{"compound": "RbTl2F3", "space_group": "No. 15", "method": "r2SCAN+rVV10", "volume of the unit cell [Å³]": 591.8, "number of formula units Z": 4, "volume per atom [Å³]": 24.66}